r2SCAN meta-GGA gives MnAg₃Au₆ (space group P1̄) a net magnetic moment per f.u. of 0.00 Bohr magnetons.

r2SCAN meta-GGA predicts that Nd₃Sc₂Al₃O₁₂ (space group Ia3̄d) (remark: 4f moments left out) has a net magnetic moment per f.u. of 0.00 Bohr magnetons.

r2SCAN meta-GGA predicts that CsRbSc₆Hf₈N₁₆ (space group P2/m) has a net magnetic moment per f.u. of 0.00 Bohr magnetons.

r2SCAN meta-GGA gives RbCr₃O₅ (space group P2₁/m) a net magnetic moment per f.u. of 0.00 Bohr magnetons.